DFT results

| Crystal | Space group | Case | Theory | Remark | Result | experiment |
|---|---|---|---|---|---|---|
| cubic ZrOS | - | Al-on-Zr substitution, growth conditions giving the lowest defect formation energy | r2SCAN with HSE06 band edges | further charges may be stable | formation energy at the VBM for charge state +1 3.81 eV; formation energy at the VBM for charge state 0 3.00 eV; formation energy at the VBM for charge state -1 3.74 eV | - |
| amorphous B42N36Si22 at 2.821 g/cm³ | - | - | r2SCAN+rVV10 | a learned potential made the glass | Cahill–Pohl κ_min at room temperature 1.7 W/(m·K); Cahill minimum lattice thermal conductivity κ_min at high temperature 2.9 W/(m·K); longitudinal sound velocity 10.6 km/s; shear-wave velocity V_S 6.19 km/s | - |
| tetragonal Cu2HgSiTe4(110)/cubic BaSnO3(110), lattice match 3 | - | - | r2SCAN+rVV10 with HSE06 band edges | - | VBM of the film relative to the substrate 2.21 eV; CBM of the film relative to the substrate 0.320 eV | - |
| SrAg3Al2 intermetallic | No. 63 | - | r²SCAN | - | single-crystal elastic constant C44 40.1 GPa; single-crystal elastic constant C55 25.5 GPa; single-crystal elastic constant C66 17.0 GPa | - |
| LiMnVF6 | P321 | - | r2SCAN+U | - | calculated smallest valence-to-conduction band separation at the same k-point 1.87 eV | - |
| LaCuSn intermetallic | No. 194 | (0001) face, terminated by half a layer of La, with CuSn beneath | r²SCAN | - | work function φ 1.8 eV | - |
| potassium cadmium phosphide K4CdP2 | No. 166 | start: r²SCAN | GW (G0W0@r2SCAN) | - | calculated energy gap 1.9 eV | - |
| barium palladium bismuth antimonide BaPd2BiSb | No. 11 | 121Sb Mössbauer spectrum | r2SCAN+rVV10 | - | chemical isomer shift of antimony with respect to InSb 1.12 mm/s; electric quadrupole interaction parameter eQV_zz for antimony -1.76 mm/s; electric field gradient V_zz at Sb 4.02 ×10²¹ V/m²; asymmetry parameter of the electric field gradient at Sb 0.54 | - |
| Ti2CTe2 | P-3m1 | - | r2SCAN+rVV10 | - | strain ε of the layer when freed from the bulk 0.0 %; d_interlayer (bulk) 9.97 Å; closest atomic contact between neighboring layers 4.12 Å | - |
| La6RhCo intermetallic | No. 148 | - | BEEF-vdW | doubtful: it includes the strain energy of another functional's geometry | formation enthalpy -0.2 eV/atom | - |
| Na2Ni2NpTe4 | C2/m | 237Np Mössbauer spectrum | r2SCAN+rVV10 | - | chemical isomer shift of neptunium with respect to NpAl2 14 mm/s | - |
| potassium neodymium copper sulfide KNd2CuS4 | No. 63 | - | r2SCAN shifted to the HSE06 gap | 4f levels left out | calculated onset–gap separation (E_onset − E_gap) 0.54 eV; photon energy hν at the 10 per micron onset of direct absorption 3.47 eV; direct absorption coefficient at 589 nm 0.91 per μm; ideal solar cell efficiency for a 0.5 μm thick absorber with direct absorption only 12.3 % | - |
| tetragonal Ba2HfS4(110)/trigonal SrMg2As2(10-11) junction | - | - | r2SCAN+rVV10 | - | ideal work of separation (W_sep) 0.79 J/m²; shortest nearest-neighbour distance across the interface 2.45 Å; interfacial dipole 0.86 eV | - |
| zinc telluride ZnTe | - | [110]–[001] shear strain: +0.75% | HSE06 | - | calculated energy gap 2.2 eV | unstrained ZnTe (cubic, F-43m): band gap 2.26 eV (300 K) |
| Ca2Se3O8 | No. 2 | F-on-O substitution, Wyckoff 2i, x = 0.25, y = 0.07, z = 0.96, growth conditions giving the defect its lowest formation energy | r2SCAN with HSE06 band edges | - | formation energy at the VBM for charge state +1 -1.05 eV; formation energy at the VBM for charge state 0 1.52 eV; formation energy at the VBM for charge state -1 4.36 eV | - |
| Se2S | No. 4 | external pressure of 2 GPa | GLLB-SC | - | effective mass of electrons 0.37 m_e | - |